DFT results

When the N_Se defect in AgZn2AlSe4 (I-42m) (in the growth that favours it most) is calculated with r2SCAN with HSE06 band edges (remark: further charges may be stable), the formation energy with Fermi level at valence band top (charge +1) is 3.85 eV, the formation energy with Fermi level at valence band top (charge 0) is 3.40 eV and the formation energy with Fermi level at valence band top (charge -1) is 3.77 eV.

When Sc on Mg's site in K2MgH4 (I4/mmm) (in equilibrium with the phases into which the crystal would decompose) is calculated with r2SCAN with HSE06 band edges, the formation energy with Fermi level at valence band top (charge +1) is -1.55 eV, the formation energy with Fermi level at valence band top (charge 0) is 1.34 eV, the formation energy with Fermi level at valence band top (charge -1) is 5.67 eV and the formation energy with Fermi level at valence band top (charge -2) is 10.86 eV.

We ran r2SCAN with HSE06 band edges on the F_O defect in triclinic Mg2B2O5 (site 2i at 0.27 0.72 0.51, in the growth that favours it most) and found that its formation energy with Fermi level at valence band top (charge +1) is -2.56 eV, its formation energy with Fermi level at valence band top (charge 0) is 2.73 eV and its formation energy with Fermi level at valence band top (charge -1) is 7.10 eV.

When La on Sr's site in Rb2SrThS4 (P2/m) (in the growth that favours it most) is calculated with r2SCAN+rVV10 with HSE06 band edges (remark: further charges may be stable), the formation energy with Fermi level at valence band top (charge +1) is -2.79 eV and the formation energy with Fermi level at valence band top (charge 0) is 0.09 eV.

When the Pb_Bi defect in Bi3ScO6 (R-3) (in the growth that favours it most) is calculated with r2SCAN with HSE06 band edges, the formation energy with Fermi level at valence band top (charge -1) is 1.72 eV.

When Cu vacancy in Cu2TiTe3 (C2/m) (site 4i at 0.29 0 0.57, in the growth that favours it most) is calculated with r2SCAN with HSE06 band edges, the formation energy with Fermi level at valence band top (charge 0) is 0.17 eV and the formation energy with Fermi level at valence band top (charge -1) is 0.18 eV.

We ran r2SCAN with HSE06 band edges on the V_Y defect in YCuSe2 (P2/m) (site 1a at 0 0 0, in the growth that favours it most) and found that its formation energy with Fermi level at valence band top (charge 0) is 2.73 eV, its formation energy with Fermi level at valence band top (charge -1) is 2.75 eV, its formation energy with Fermi level at valence band top (charge -2) is 2.98 eV and its formation energy with Fermi level at valence band top (charge -3) is 3.40 eV.

When the F_S defect in MgAl2S4 (Pnma) (site 8d at 0.16 0.5 0.24, in the growth that favours it most) is calculated with r2SCAN with HSE06 band edges, the formation energy with Fermi level at valence band top (charge +1) is -1.58 eV and the formation energy with Fermi level at valence band top (charge -1) is 5.72 eV.

When the V_N defect in InGa3N4 (P3m1) (site 1b at 1/3 2/3 0.92, in equilibrium with the phases into which the crystal would decompose) is calculated with r2SCAN with HSE06 band edges (remark: further charges may be stable), the formation energy with Fermi level at valence band top (charge +2) is -0.35 eV, the formation energy with Fermi level at valence band top (charge +1) is -1.11 eV and the formation energy with Fermi level at valence band top (charge 0) is 0.73 eV.

We ran r2SCAN with HSE06 band edges on La on Ba's site in BaLa2ZnS5 (I4/mcm) (in the growth that favours it most) and found that its formation energy with Fermi level at valence band top (charge +1) is -1.22 eV and its formation energy with Fermi level at valence band top (charge 0) is 1.10 eV.

When the Hf_i defect in Hf3N4 (C2/m) (in the growth that favours it most) is calculated with r2SCAN with HSE06 band edges (remark: further charges may be stable), the formation energy with Fermi level at valence band top (charge +4) is -6.25 eV, the formation energy with Fermi level at valence band top (charge +3) is -4.64 eV, the formation energy with Fermi level at valence band top (charge +2) is -3.01 eV, the formation energy with Fermi level at valence band top (charge +1) is -1.14 eV and the formation energy with Fermi level at valence band top (charge 0) is 0.74 eV.

When the P_Se defect in marcasite-type FeSe2 (Pnnm) (in the growth that favours it most) is calculated with r2SCAN with HSE06 band edges (remark: further charges may be stable), the formation energy with Fermi level at valence band top (charge 0) is 0.60 eV and the formation energy with Fermi level at valence band top (charge -1) is 1.33 eV.

When the Po_i defect in LaHPo (P-6m2) (in the growth that favours it most) is calculated with r2SCAN with HSE06 band edges (remark: further charges may be stable), the formation energy with Fermi level at valence band top (charge -2) is 9.97 eV.

When interstitial H in KY3F10 (Fm-3m) (in the growth that favours it most) is calculated with r2SCAN with HSE06 band edges, the formation energy with Fermi level at valence band top (charge +1) is -3.85 eV, the formation energy with Fermi level at valence band top (charge 0) is 2.94 eV and the formation energy with Fermi level at valence band top (charge -1) is 7.82 eV.

We ran r2SCAN+rVV10 with HSE06 band edges on the Li_Hg defect in MgHgSn2As4 (I-4) (in the growth that favours it most) and found that its formation energy with Fermi level at valence band top (charge 0) is 0.74 eV and its formation energy with Fermi level at valence band top (charge -1) is 0.75 eV.

We ran r2SCAN with HSE06 band edges on the Al_Zn defect in double perovskite La2ZnPtO6 (in the growth that favours it most) and found that its formation energy with Fermi level at valence band top (charge 0) is 1.68 eV and its formation energy with Fermi level at valence band top (charge -1) is 4.44 eV.

We ran r2SCAN with HSE06 band edges on Cr on Sc's site in Sc3InS6 (R3) (site 3a at 0 0 0.2, in the growth that favours it most) and found that its formation energy with Fermi level at valence band top (charge +3) is 0.47 eV, its formation energy with Fermi level at valence band top (charge +2) is -0.03 eV, its formation energy with Fermi level at valence band top (charge +1) is 0.07 eV, its formation energy with Fermi level at valence band top (charge 0) is 0.31 eV and its formation energy with Fermi level at valence band top (charge -1) is 2.42 eV.

We ran r2SCAN+rVV10 with HSE06 band edges on Y on In's site in zinc-blende InAs (F-43m) (in the growth that favours it most) and found that its formation energy with Fermi level at valence band top (charge 0) is 1.66 eV.

When the V_P defect in BeZnSi2P4 (I-4) (in the growth that favours it most) is calculated with r2SCAN with HSE06 band edges, the formation energy with Fermi level at valence band top (charge +1) is 1.57 eV, the formation energy with Fermi level at valence band top (charge 0) is 2.54 eV, the formation energy with Fermi level at valence band top (charge -1) is 3.94 eV, the formation energy with Fermi level at valence band top (charge -2) is 6.22 eV and the formation energy with Fermi level at valence band top (charge -3) is 8.63 eV.

When interstitial Na in rutile SnO2 (P42/mnm) (in the growth that favours it most) is calculated with r2SCAN with HSE06 band edges, the formation energy with Fermi level at valence band top (charge +1) is -0.66 eV and the formation energy with Fermi level at valence band top (charge 0) is 2.16 eV.

We ran r2SCAN with HSE06 band edges on the Cu_Hf defect in LaCuHf2N4 (Cmcm) (in equilibrium with the phases into which the crystal would decompose) and found that its formation energy with Fermi level at valence band top (charge -2) is 3.89 eV and its formation energy with Fermi level at valence band top (charge -3) is 4.75 eV.

We ran r2SCAN with HSE06 band edges on the V_O defect in Bi2GeO5 (Cmc21) (site 8b at 0.25 0.01 0.72, in the growth that favours it most) (remark: further charges may be stable) and found that its formation energy with Fermi level at valence band top (charge +2) is -3.51 eV, its formation energy with Fermi level at valence band top (charge +1) is -0.73 eV and its formation energy with Fermi level at valence band top (charge 0) is 1.71 eV.

We ran r2SCAN with HSE06 band edges on the Fe_Cu defect in YCuTeS (P21/c) (in the growth that favours it most) (remark: further charges may be stable) and found that its formation energy with Fermi level at valence band top (charge +2) is 0.08 eV, its formation energy with Fermi level at valence band top (charge +1) is 0.29 eV, its formation energy with Fermi level at valence band top (charge 0) is 1.00 eV, its formation energy with Fermi level at valence band top (charge -1) is 2.39 eV and its formation energy with Fermi level at valence band top (charge -2) is 4.06 eV.

When the V_Se defect in InSiSe3 (P-31m) (in the growth that favours it most) is calculated with r2SCAN+rVV10 with HSE06 band edges, the formation energy with Fermi level at valence band top (charge +2) is 0.46 eV, the formation energy with Fermi level at valence band top (charge +1) is 0.82 eV, the formation energy with Fermi level at valence band top (charge 0) is 1.51 eV, the formation energy with Fermi level at valence band top (charge -1) is 3.34 eV and the formation energy with Fermi level at valence band top (charge -2) is 5.23 eV.